DFT results

tetragonal Cu₂HgGeS₄(103)/tetragonal copper gallium sulfide (103), coincidence cell 2 | r2SCAN+rVV10 | work of separation 1.50 J/m^2 | minimum distance across the interface d_min 2.25 Å | interface dipole Δ -0.645 eV